rhombohedral V<sub>2</sub>Ti<sub>2</sub>C<sub>3</sub> in R3m | GFN1-xTB (tight binding) | volume of the unit cell (hexagonal axes) 209.9 Å³ | number of atoms in the cell 21
orthorhombic Al<sub>6</sub>Cu<sub>6</sub>Sc in Immm | PET-OMAD-S (machine-learned potential) | volume of the conventional unit cell 357.1 Å³ | number of formula units Z 2 | volume per atom 13.73 Å³
Ti4CuC2Sb in P-6m2 | PET-OMat-S (machine-learned potential) | unit cell volume 112.5 Å³ | number of atoms in the cell 8 | volume per atom 14.07 Å³
rhombohedral RbGeH<sub>3</sub> in R3m | hybrid DFT (HSE06) | unit cell volume (hexagonal axes, Z = 3) 284.5 Å³
Sn3GeO8 in C2/m | DFT (r2SCAN) | cell volume V 272.4 Å³ | number of formula units Z 2 | volume per atom 11.35 Å³
trigonal Cd<sub>2</sub>MgSe<sub>3</sub> in P-3m1 | DFT (r2SCAN) | unit cell volume 133.2 Å³ | number of formula units Z 1
monoclinic BiEu<sub>2</sub>Li<sub>2</sub>Sb in P2<sub>1</sub>/m | DFT (r2SCAN) | unit cell volume (12 atoms) 322.2 Å³ | volume per atom 26.85 Å³
orthorhombic Sn<sub>2</sub>MgO<sub>3</sub> in Pnma | DFT (r2SCAN) | unit cell volume (Z = 4) 375.8 Å³
Co2VGa in Fm-3m | DFT (r2SCAN) | cell volume 187.0 Å³ | number of atoms in the cell 16 | volume per atom 11.69 Å³
orthorhombic ordered In<sub>0.5</sub>Ga<sub>0.25</sub>Al<sub>0.25</sub>N in Amm2 | DFT (r2SCAN) | unit cell volume 209.7 Å³ | number of atoms in the cell 16 | volume per atom 13.10 Å³
orthorhombic Ti<sub>2</sub>ZrTaN<sub>4</sub> in Pmm2 | DFT (r2SCAN) | unit cell volume (Z = 1) 83.36 Å³ | volume per atom 10.42 Å³
rhombohedral VInO<sub>3</sub> in R3c | DFT (PBEsol) | unit cell volume (hexagonal axes, 30 atoms) 330.6 Å³